Simulation summary

| compound | symmetry | method | Frohlich constant for electrons | electron polaron binding energy Ep [meV] | electron effective mass including polaronic renormalisation [m_e] | hole Fröhlich parameter αh | binding energy of the hole polaron [meV] | hole polaron effective mass [m_e] |
|---|---|---|---|---|---|---|---|---|
| Ti3Ni4Sb4 | #121 | DFT-r2SCAN | 0.244 | 8.5 | 1.4 | 0.212 | 7.4 | 0.93 |
| Sc2P3N7 | #113 | DFT-r2SCAN | 1.69 | 141 | 1.7 | 2.17 | 181 | 3.1 |